[DFT-LDA] Mg4Cd2TeSe5 in #1: cell volume = 325.5 Å³, number of atoms in the cell = 12, volume per atom = 27.13 Å³
[DFT (PBEsol)] cubic perovskite PbMoO3 in Pm-3m: unit cell volume = 62.79 Å³, number of atoms in the cell = 5
[DFT (PBEsol)] L12 SnPt3 in #221: unit cell volume (Z = 1) = 64.29 Å³
[r²SCAN+rVV10] ZnBe2Se3 in I-4m2: unit cell volume (12 atoms) = 225.4 Å³
[r²SCAN+rVV10] Cu2Te3 in #164: unit cell volume (Z = 1) = 116.3 Å³, volume per atom = 23.26 Å³
[revTPSS] ZnGa in Cmcm: cell volume V = 125.0 Å³, number of formula units Z = 4, volume per atom = 15.62 Å³
[rev-vdW-DF2] Mg2Pt3As in #166: unit-cell volume (hexagonal axes, 18 atoms) = 305.6 Å³
[DFT-LDA] ScPb2SbO6 in #44: conventional cell volume (Z = 2) = 265.0 Å³, volume per atom = 13.25 Å³
[vdW-DF-cx] ordered K0.2Na0.8Cl in #71: volume of the conventional unit cell (20 atoms) = 493.2 Å³
[r2SCAN meta-GGA] BaPt3Ge2 in C2/m: unit cell volume = 486.0 Å³, number of formula units Z = 4
[DFT (PBE)] SrCa3 in #221: volume of the conventional unit cell = 180.7 Å³, number of formula units Z = 1, volume per atom = 45.17 Å³
[HSE06+D3] MgBi2Te4 in #166: volume of the unit cell (hexagonal axes, Z = 3) = 673.2 Å³
[DFT (PBE)] TiWO5 in #38: conventional cell volume = 186.0 Å³, number of formula units Z = 2
[r2SCAN meta-GGA] YSi2 in #63: volume of the conventional unit cell = 242.8 Å³, number of formula units Z = 4
[RPBE] pyrite-type RhSe2: cell volume V (Z = 4) = 230.4 Å³, volume per atom = 19.20 Å³
[DFT (PBEsol)] Ag2IrCuAl2 in #22: volume of the unit cell (24 atoms) = 381.0 Å³
[r2SCAN meta-GGA] Sn3Si2Ge in #8: unit cell volume (12 atoms) = 330.5 Å³
[DFT (PBE)] Cu2InGaO4 in #164: conventional cell volume = 104.1 Å³, number of formula units Z = 1
[DFT (PBEsol)] Cu3Ag2Zn in #65: cell volume = 324.9 Å³, number of formula units Z = 4, volume per atom = 13.54 Å³
[r²SCAN+U] Na3Cu2IrO6 in #12: cell volume (Z = 2) = 261.1 Å³
[MACE-MPA-0 (machine-learned potential)] YbH2O2Cl in #11: unit cell volume (12 atoms) = 154.9 Å³, volume per atom = 12.90 Å³
[OFR2] Ti2Nb2Ge3 in #166: conventional cell volume (hexagonal axes, 21 atoms) = 372.7 Å³
[DFT (PBE)] Sc5Y2N7 in #166: volume of the unit cell (hexagonal axes) = 522.1 Å³, number of atoms in the cell = 42
[HSE06 hybrid DFT] Sr3MgAg2 in #123: conventional cell volume = 199.3 Å³, number of atoms in the cell = 6, volume per atom = 33.22 Å³